{"formula": "Na2Ca(CO3)2", "sg": "R-3", "xc": "r2SCAN meta-GGA", "electron density-of-states effective mass [mₑ]": 1.3, "effective density of states for electrons at T = 300 K [per cm³]": 3.9e+19, "energy distance from the lowest conduction band to the next [eV]": 0.04, "hole effective mass mp* [mₑ]": 7.4, "mdh* [mₑ]": 12, "hole effective density of states (Nv) at 300 K [per cm³]": 1e+21}
{"formula": "MgSO3", "sg": "P21/c", "xc": "r2SCAN meta-GGA", "electron density-of-states effective mass [mₑ]": 2.4, "effective density of states for electrons at T = 300 K [per cm³]": 9.1e+19, "energy distance from the lowest conduction band to the next [eV]": 0.00, "hole effective mass mp* [mₑ]": 5.5, "mdh* [mₑ]": 10, "hole effective density of states (Nv) at 300 K [per cm³]": 8e+20}
{"formula": "C₁₆H₁₃BrN₂O₄S", "sg": "P1̄", "xc": "r2SCAN+rVV10", "electron density-of-states effective mass [mₑ]": 4.3, "effective density of states for electrons at T = 300 K [per cm³]": 2.3e+20, "energy distance from the lowest conduction band to the next [eV]": 0.12, "hole effective mass mp* [mₑ]": 3.2, "mdh* [mₑ]": 4.3, "hole effective density of states (Nv) at 300 K [per cm³]": 2.2e+20}
{"formula": "CeYO₂I₂", "sg": "P4mm", "xc": "r2SCAN+rVV10", "electron density-of-states effective mass [mₑ]": 3.4, "effective density of states for electrons at T = 300 K [per cm³]": 1.6e+20, "energy offset of the next same-spin conduction band [eV]": 0.14, "mdh* [mₑ]": 20, "hole effective density of states (Nv) at 300 K [per cm³]": 2.3e+21, "separation of the two highest valence bands in the VBM spin channel [eV]": 2.32}
{"formula": "Gd₂Cu₂O₂TeSe", "sg": "P4mm", "xc": "r2SCAN meta-GGA", "electron density-of-states effective mass [mₑ]": 0.24, "effective density of states for electrons at T = 300 K [per cm³]": 2.9e+18, "energy offset of the next same-spin conduction band [eV]": 0.26, "separation between Ec↑ and Ec↓ [eV]": 0.21, "hole effective mass mp* [mₑ]": 0.61, "mdh* [mₑ]": 2.3}
{"formula": "ordered K₂Se₀.₈S₀.₂", "sg": "I4/m", "xc": "r2SCAN+rVV10", "electron density-of-states effective mass [mₑ]": 0.34, "effective density of states for electrons at T = 300 K [per cm³]": 5e+18, "energy distance from the lowest conduction band to the next [eV]": 1.10, "hole effective mass mp* [mₑ]": 40, "mdh* [mₑ]": 39, "hole effective density of states (Nv) at 300 K [per cm³]": 6.1e+21}
{"formula": "Gd3ReO7", "sg": "Cmcm", "xc": "r2SCAN meta-GGA", "electron density-of-states effective mass [mₑ]": 6.3, "effective density of states for electrons at T = 300 K [per cm³]": 3.9e+20, "energy offset of the next same-spin conduction band [eV]": 0.59, "hole effective mass mp* [mₑ]": 3.2, "mdh* [mₑ]": 5.5, "hole effective density of states (Nv) at 300 K [per cm³]": 3.2e+20}
{"formula": "YAgSiS₄", "sg": "P2₁/m", "xc": "r2SCAN meta-GGA", "electron density-of-states effective mass [mₑ]": 1.4, "effective density of states for electrons at T = 300 K [per cm³]": 4.3e+19, "energy distance from the lowest conduction band to the next [eV]": 0.51, "hole effective mass mp* [mₑ]": 1.2, "mdh* [mₑ]": 2.9, "hole effective density of states (Nv) at 300 K [per cm³]": 1.2e+20}
{"formula": "Na₂PmSmS₄", "sg": "P2/m", "xc": "r2SCAN meta-GGA", "electron density-of-states effective mass [mₑ]": 1.2, "effective density of states for electrons at T = 300 K [per cm³]": 3.2e+19, "energy distance from the lowest conduction band to the next [eV]": 0.01, "hole effective mass mp* [mₑ]": 1.4, "mdh* [mₑ]": 4.2, "hole effective density of states (Nv) at 300 K [per cm³]": 2.2e+20}
{"formula": "CaMoN₂", "sg": "P6₃/mmc", "xc": "r2SCAN meta-GGA", "electron density-of-states effective mass [mₑ]": 2.9, "effective density of states for electrons at T = 300 K [per cm³]": 1.2e+20, "energy distance from the lowest conduction band to the next [eV]": 0.00, "hole effective mass mp* [mₑ]": 0.26, "mdh* [mₑ]": 0.32, "hole effective density of states (Nv) at 300 K [per cm³]": 4.6e+18}
{"formula": "chalcopyrite AgGaTe₂", "xc": "r2SCAN+rVV10", "electron density-of-states effective mass [mₑ]": 0.086, "effective density of states for electrons at T = 300 K [per cm³]": 6.3e+17, "energy distance from the lowest conduction band to the next [eV]": 1.27, "hole effective mass mp* [mₑ]": 0.39, "mdh* [mₑ]": 0.43, "hole effective density of states (Nv) at 300 K [per cm³]": 7e+18}
{"formula": "BeP₂N₄", "sg": "R3̄", "xc": "r2SCAN meta-GGA", "electron density-of-states effective mass [mₑ]": 1.1, "effective density of states for electrons at T = 300 K [per cm³]": 3e+19, "energy distance from the lowest conduction band to the next [eV]": 0.28, "hole effective mass mp* [mₑ]": 1.1, "mdh* [mₑ]": 1.8, "hole effective density of states (Nv) at 300 K [per cm³]": 6e+19}
{"formula": "Ag₂V₂O₇", "sg": "C2/c", "xc": "r2SCAN meta-GGA", "electron density-of-states effective mass [mₑ]": 3.6, "effective density of states for electrons at T = 300 K [per cm³]": 1.7e+20, "energy offset of the next same-spin conduction band [eV]": 0.03, "hole effective mass mp* [mₑ]": 3.2, "mdh* [mₑ]": 5.8, "hole effective density of states (Nv) at 300 K [per cm³]": 3.5e+20}
{"formula": "Ba₈As₃PBr₄", "sg": "R3̄m", "xc": "r2SCAN+rVV10", "electron density-of-states effective mass [mₑ]": 1.1, "effective density of states for electrons at T = 300 K [per cm³]": 2.8e+19, "energy distance from the lowest conduction band to the next [eV]": 0.00, "hole effective mass mp* [mₑ]": 3.6, "mdh* [mₑ]": 8.4, "hole effective density of states (Nv) at 300 K [per cm³]": 6.1e+20}
{"formula": "SrSnO₃", "sg": "C2/c", "xc": "r2SCAN meta-GGA", "electron density-of-states effective mass [mₑ]": 0.40, "effective density of states for electrons at T = 300 K [per cm³]": 6.5e+18, "energy distance from the lowest conduction band to the next [eV]": 2.17, "hole effective mass mp* [mₑ]": 8.1, "mdh* [mₑ]": 11, "hole effective density of states (Nv) at 300 K [per cm³]": 9e+20}
{"formula": "Rb₂SmPuTe₄", "sg": "P2/m", "xc": "r2SCAN+rVV10", "electron density-of-states effective mass [mₑ]": 14, "effective density of states for electrons at T = 300 K [per cm³]": 1.3e+21, "energy offset of the next same-spin conduction band [eV]": 0.00, "hole effective mass mp* [mₑ]": 0.96, "mdh* [mₑ]": 1.1, "hole effective density of states (Nv) at 300 K [per cm³]": 3e+19}
{"formula": "Th₃P₄", "sg": "I4̄3d", "xc": "r2SCAN meta-GGA", "electron density-of-states effective mass [mₑ]": 0.53, "effective density of states for electrons at T = 300 K [per cm³]": 9.6e+18, "energy distance from the lowest conduction band to the next [eV]": 0.00, "hole effective mass mp* [mₑ]": 0.80, "mdh* [mₑ]": 6.7, "hole effective density of states (Nv) at 300 K [per cm³]": 4.3e+20}
{"formula": "Li₃Ni₂F₇", "sg": "Cmc2₁", "xc": "r2SCAN+U", "electron density-of-states effective mass [mₑ]": 17, "effective density of states for electrons at T = 300 K [per cm³]": 1.8e+21, "energy offset of the next same-spin conduction band [eV]": 0.00, "hole effective mass mp* [mₑ]": 5.2, "mdh* [mₑ]": 8.2, "hole effective density of states (Nv) at 300 K [per cm³]": 5.9e+20}
{"formula": "Co₂Fe₃Nb(PO₄)₆", "sg": "R3", "xc": "r2SCAN+U", "electron density-of-states effective mass [mₑ]": 7.3, "effective density of states for electrons at T = 300 K [per cm³]": 5e+20, "energy offset of the next same-spin conduction band [eV]": 0.00, "separation between Ec↑ and Ec↓ [eV]": 0.19, "hole effective mass mp* [mₑ]": 10, "mdh* [mₑ]": 5.2}
{"formula": "C₁₄H₁₂MnN₆O₆", "sg": "P2₁/c", "xc": "r2SCAN+rVV10", "electron density-of-states effective mass [mₑ]": 6.5, "effective density of states for electrons at T = 300 K [per cm³]": 4.1e+20, "energy offset of the next same-spin conduction band [eV]": 0.00, "separation between Ec↑ and Ec↓ [eV]": 0.02, "mdh* [mₑ]": 14, "hole effective density of states (Nv) at 300 K [per cm³]": 1.3e+21}
{"formula": "YBiRu2O7", "sg": "Imma", "xc": "r2SCAN meta-GGA", "electron density-of-states effective mass [mₑ]": 3.4, "effective density of states for electrons at T = 300 K [per cm³]": 1.6e+20, "energy offset of the next same-spin conduction band [eV]": 0.00, "hole effective mass mp* [mₑ]": 3.2, "mdh* [mₑ]": 4.1, "hole effective density of states (Nv) at 300 K [per cm³]": 2.1e+20}
{"formula": "Ba₂Sm₂Fe₄O₁₁", "sg": "Cmmm", "xc": "r2SCAN+U", "electron density-of-states effective mass [mₑ]": 2.3, "effective density of states for electrons at T = 300 K [per cm³]": 8.9e+19, "energy offset of the next same-spin conduction band [eV]": 0.14, "hole effective mass mp* [mₑ]": 2.4, "mdh* [mₑ]": 5.8, "hole effective density of states (Nv) at 300 K [per cm³]": 3.5e+20}
{"formula": "K₂P₂S₆", "sg": "Immm", "xc": "r2SCAN+rVV10", "electron density-of-states effective mass [mₑ]": 1.7, "effective density of states for electrons at T = 300 K [per cm³]": 5.7e+19, "energy distance from the lowest conduction band to the next [eV]": 0.72, "hole effective mass mp* [mₑ]": 1.0, "mdh* [mₑ]": 3.2, "hole effective density of states (Nv) at 300 K [per cm³]": 1.4e+20}
{"formula": "C₃H₅N₅", "sg": "P2₁/c", "xc": "r2SCAN+rVV10", "electron density-of-states effective mass [mₑ]": 10, "effective density of states for electrons at T = 300 K [per cm³]": 8.2e+20, "energy distance from the lowest conduction band to the next [eV]": 0.00, "hole effective mass mp* [mₑ]": 11, "mdh* [mₑ]": 13, "hole effective density of states (Nv) at 300 K [per cm³]": 1.2e+21}
{"formula": "C₁₂H₁₈", "sg": "P1̄", "xc": "r2SCAN+rVV10", "electron density-of-states effective mass [mₑ]": 3.9, "effective density of states for electrons at T = 300 K [per cm³]": 1.9e+20, "energy distance from the lowest conduction band to the next [eV]": 0.10, "hole effective mass mp* [mₑ]": 1.9, "mdh* [mₑ]": 3.3, "hole effective density of states (Nv) at 300 K [per cm³]": 1.5e+20}
{"formula": "RbGa₃S₅", "sg": "P2₁/c", "xc": "r2SCAN+rVV10", "electron density-of-states effective mass [mₑ]": 0.44, "effective density of states for electrons at T = 300 K [per cm³]": 7.3e+18, "energy distance from the lowest conduction band to the next [eV]": 0.26, "hole effective mass mp* [mₑ]": 2.6, "mdh* [mₑ]": 3.1, "hole effective density of states (Nv) at 300 K [per cm³]": 1.4e+20}
{"formula": "Cs₂NaGaCl₆", "sg": "P3̄m1", "xc": "r2SCAN+rVV10", "electron density-of-states effective mass [mₑ]": 0.84, "effective density of states for electrons at T = 300 K [per cm³]": 1.9e+19, "energy distance from the lowest conduction band to the next [eV]": 2.82, "hole effective mass mp* [mₑ]": 3.1, "mdh* [mₑ]": 3.0, "hole effective density of states (Nv) at 300 K [per cm³]": 1.3e+20}
{"formula": "Na3Y3PaS8", "sg": "R-3m", "xc": "r2SCAN meta-GGA", "electron density-of-states effective mass [mₑ]": 0.60, "effective density of states for electrons at T = 300 K [per cm³]": 1.2e+19, "energy offset of the next same-spin conduction band [eV]": 0.06, "separation between Ec↑ and Ec↓ [eV]": 0.09, "mdh* [mₑ]": 11, "hole effective density of states (Nv) at 300 K [per cm³]": 8.9e+20}
{"formula": "C5H5CuN3O5", "sg": "Pnma", "xc": "r2SCAN+rVV10", "electron density-of-states effective mass [mₑ]": 19, "effective density of states for electrons at T = 300 K [per cm³]": 2.1e+21, "energy offset of the next same-spin conduction band [eV]": 0.00, "hole effective mass mp* [mₑ]": 31, "in-plane effective mass of holes [mₑ]": 23, "mdh* [mₑ]": 16}
{"formula": "ordered RbCd₀.₅Zn₀.₅P", "sg": "P6̄m2", "xc": "r2SCAN+rVV10", "electron density-of-states effective mass [mₑ]": 0.14, "effective density of states for electrons at T = 300 K [per cm³]": 1.3e+18, "energy distance from the lowest conduction band to the next [eV]": 0.76, "hole effective mass mp* [mₑ]": 0.42, "mdh* [mₑ]": 1.6, "hole effective density of states (Nv) at 300 K [per cm³]": 4.9e+19}
{"formula": "Rb₄NaNp₃O₁₂", "sg": "Im3̄m", "xc": "r2SCAN meta-GGA", "electron density-of-states effective mass [mₑ]": 24, "effective density of states for electrons at T = 300 K [per cm³]": 2.9e+21, "energy offset of the next same-spin conduction band [eV]": 0.47, "mdh* [mₑ]": 26, "hole effective density of states (Nv) at 300 K [per cm³]": 3.3e+21, "separation of the two highest valence bands in the VBM spin channel [eV]": 0.66}
{"formula": "C₁₃H₁₈O₂S₅", "sg": "C2/c", "xc": "r2SCAN+rVV10", "electron density-of-states effective mass [mₑ]": 5.2, "effective density of states for electrons at T = 300 K [per cm³]": 3e+20, "energy distance from the lowest conduction band to the next [eV]": 0.00, "hole effective mass mp* [mₑ]": 6.3, "mdh* [mₑ]": 5.5, "hole effective density of states (Nv) at 300 K [per cm³]": 3.3e+20}